At the r²SCAN level, monoclinic HfO4Ti (P21/c) shows an atomic volume of 11.4 Å³ per atom.
At the r²SCAN level, monoclinic Cu2Se3Ti (C2/m) shows a root-mean-square displacement of selenium atoms along a at 298 K of 0.093 Å, an rms displacement of Se along the b axis at 298 K of 0.093 Å and a square root of the c-axis mean-square displacement (MSD) of Se at 298 K of 0.090 Å.
At the r2SCAN+rVV10 level, rhombohedral Ag2Br6PbSn (R-3) shows a conduction-band effective mass of 0.59 m0.
At the r2SCAN+rVV10 level, Cs2Ac2NpS6 (C2/m) shows an E_above_hull of 51 meV/atom, an atomisation energy per atom of 5.04 eV atom⁻¹, a mass per unit volume of 4.88 g/cc and an energy of formation including the spin-orbit interaction of -2.070 eV atom⁻¹.